Calculated properties

Calculations on Ge substituting for B (site 2 of 4) in B3P2As (Pmm2) (1 in 12) with PBEsol yield a substitution energy of 2.5 eV.